First-principles data

| Compound | Space group | Theory | Result |
|---|---|---|---|
| NiMgF₄ | I4₁md | r2SCAN+U | hole mass (in the ab plane) 7.9 m_e; hole mass (along c) 8.1 m_e |
| N₂H₈ZnF₄ | P2₁/c | r2SCAN+rVV10 | hole mass (along c) 0.87 m_e; hole mass (along b) 0.89 m_e |